Calculated properties

TlOCl (R-3m)
functional: rev-vdW-DF2
calculated difference between the minimum direct gap and the fundamental band gap of the freestanding monolayer: 0.10 eV
IP of the freestanding monolayer: 8.11 eV
vacuum-level shift from one side of a freestanding layer to the other: 0.00 eV
calculated E_g(monolayer) − E_g(bulk): 0.41 eV
net magnetic moment per unit area of a freestanding monolayer: 0 μB per nm²

Ge2SbSe6Y (R3)
functional: rev-vdW-DF2
calculated difference between the minimum direct gap and the fundamental band gap of the freestanding monolayer: 0.33 eV
IP of the freestanding monolayer: 5.91 eV
vacuum-level shift from one side of a freestanding layer to the other: 0.00 eV
calculated E_g(monolayer) − E_g(bulk): 0.18 eV
net magnetic moment per unit area of a freestanding monolayer: 0 μB per nm²